Calculations on Cs₂KTe₄U [P2/m, no. 10] with r2SCAN+rVV10 shifted to the HSE06 gap yield a refractive index at 589 nm (along b) of 2.36, a refractive index at 589 nm (at 53° from a) of 2.33 and a refractive index at 589 nm (at 36° from c) of 2.86. With SevenNet-0 (machine-learned potential), we obtain for AlCa₂Zn₇ [P4̄m2, no. 115] a volume of 19.2 Å³/atom. With r2SCAN+U+rVV10, we obtain for the C₆H₁₂N₂NiO₆(001) surface [P2₁, no. 4] (terminated by H over OH₂ (out of CONH₃), C (out of CH), COH, H (out of CH), CNH (out of CONH₃) and O) a tensile surface stress averaged over directions of 0.1 N/m. With r2SCAN+U, we obtain for MgNiO2 [P4/mmm] (at 300 K) a median free path (heat carriers) of 190 nm, a median speed (heat carriers) of 4.7 km/s and a median lifetime (heat carriers) of 41 ps. Calculations on Hf2ZrZn [P2/m] with r²SCAN yield a mean Bader basin volume (Hf) of 21.8 Å³, a mean Bader basin volume (Zr) of 17.9 Å³ and a mean Bader basin volume (Zn) of 20.2 Å³. Calculations on Y2Ag3BiS6 [C2/m] with r²SCAN yield an electrons per atom (filled shells, Ag 4d) of 9.9, a band centre from the valence band top (filled shells, Ag 4d) of -3.19 eV, an electrons per atom (filled shells, Y 4d) of 1.8, an electrons per atom (filled shells, Bi 6s) of 2.0, a band centre from the valence band top (filled shells, Bi 6s) of -10.30 eV and an electrons per atom (filled shells, Bi 6p) of 2.1. With MN15-L, we obtain for Sc2InN [R-3m] (+2% uniaxial strain along [0001]) a computed band gap of 0.00 eV. Calculations on BrI₂Sc₂ [C2/m, no. 12] with r2SCAN+rVV10 shifted to the HSE06 gap yield a refractive index at 589 nm (at 34° from a) of 1.79, a refractive index at 589 nm (at 53° from c) of 2.00 and a refractive index at 589 nm (along b) of 2.33. Calculations on the Pd₃S₄Y(110) surface [Pm3̄n, no. 223] (terminated by a half-occupied layer of PdS₂ over Pd) with r²SCAN yield a tensile surface stress averaged over directions of 1.3 N/m. With r2SCAN+U+rVV10, we obtain for K2MgVBr6 [P21/c] a site moments (V) of 2.60 μB. With r2SCAN0, we obtain for alpha-Bi2O2(SeO3) [Aem2] a computed band gap of 5.28 eV. With HISS, we obtain for Al₂N₈Sc₃Y₃ [R3m, no. 160] (uniaxial strain ∥ [11̄00]: +1.5%) a computed band gap of 1.59 eV. With GGA-PBEsol, we obtain for Ag₂MnPbTe₄ [I4̄2m, no. 121] (in the Ag₂HgPbTe₄ lattice) a density of states within about 0.2 eV of the Fermi level of 0.481 states/eV per atom, a spin polarisation near the Fermi level of 40.85 % and a largest spin moment on one atom of 3.727 μB. Calculations on FeGa₃Ni₂ [P4/mmm, no. 123] with r²SCAN yield a volume of 12.3 Å³/atom. Calculations on BeO(101̄0) on top of CuCrO₂(112̄0) with r2SCAN+rVV10 yield a work of separation of 1.05 J/m², a shortest distance across of 1.66 Å and an interface dipole of 0.106 eV. With r2SCAN+rVV10 with HSE06 band edges, we obtain for P42/nmc Nb4O5(100) on R-3 Ba2BiSbO6(11-20) (remark: this method failed a lab check: a barrier's change between two metals on one substrate) a hole barrier of 2.31 eV. Calculations on Ba4SeS3 [P2/m] with r2SCAN+rVV10 shifted to the HSE06 gap yield a computed onset above band gap of 0.28 eV, an onset of direct absorption at 10 per μm of 3.67 eV, a direct absorption at 589 nm of 0.00 per μm and an efficiency of an ideal solar cell 0.5 μm thick by direct absorption of 5.0 %. With PET-OMat-S (machine-learned potential), we obtain for Ni2Cu4Al [R3m] (-0.8% biaxial strain in the (0001) plane) an energy relative to the unstrained cell of 1.324 meV/atom and a mean in-plane stress, positive in tension of -2.279 GPa. With vdW-DF2, we obtain for SbSiTe₃ [R3̄, no. 148] (remark: doubtful: it includes the strain energy of another functional's geometry) an energy of formation of -0.01 eV/atom. Calculations on ZrPd [P4/nmm] (on the lattice of TaPd) with HSE yield a lowest optical phonon at the zone centre (negative if imaginary) of 143.4 cm⁻¹. Calculations on K3LuV2O8 [P-3m1] with r²SCAN yield an energy of formation of -2.80 eV/atom. With r2SCAN+U, we obtain for LiO₁₂Pu₄ [P1̄, no. 2] an energy of formation of -2.59 eV/atom. Calculations on InS₄Sc₈ [I4/m, no. 87] with r²SCAN yield a permittivity at 633 nm (ε1) of 0.39 and a permittivity at 633 nm (ε2) of 12. With SCAN, we obtain for full-Heusler GeRu₂Ti a volume of 13.6 Å³/atom. Calculations on Br₂HN₃Sr₆ [P3̄m1, no. 164] with the RPA on formation and cohesion (on r2SCAN's orbitals) yield a cohesive energy by the RPA of 3.58 eV per atom and a formation energy by the RPA of -1.24 eV per atom. Calculations on Bi₂CaSe₄ [R3̄m, no. 166] with HSE06 + SOC yield a undoped conductivity over relaxation time (300 K) of 1.1e-05 ×10¹⁸ per Ω m s, a undoped conductivity over relaxation time (600 K) of 0.0087 ×10¹⁸ per Ω m s and a undoped conductivity over relaxation time (900 K) of 0.098 ×10¹⁸ per Ω m s. Calculations on AgCrF₆Mg [P3̄1c, no. 163] (600 K) with r2SCAN+U yield a cubic forces at classical thermal displacements percent of harmonic of 27, a four phonon percent of heat carrying phonons scattering of 26 and a tunnelling percent of conductivity of 36. Calculations on Al₂CuNTi₃ [Fd3̄m, no. 227] with r²SCAN yield an energy of formation of -0.92 eV/atom. With r²SCAN, we obtain for AgO₂Y [P6₃/mmc, no. 194] (pressure: 16 GPa) a computed smallest direct gap of 3.430 eV. Calculations on W2AlGe3 [P4mm] with r²SCAN yield a resistivity times mean free path along worst axis of 39.3 ×10⁻¹⁶ Ω m². Calculations on monazite-type CaO₄Se with r²SCAN yield an electrons per atom (filled shells, Se 4p) of 1.4, a band centre from the valence band top (filled shells, Se 4p) of -5.20 eV, an electrons per atom (filled shells, O 2p) of 5.0 and a band centre from the valence band top (filled shells, O 2p) of -2.09 eV. Calculations on GaO₁₂Ru₂Sr₆ [C2/m, no. 12] (300 K) with r²SCAN yield a frequency below which heat is carried in 100 nm grains (50%) of 71 cm-1 and a frequency below which heat is carried in 100 nm grains (90%) of 227 cm-1.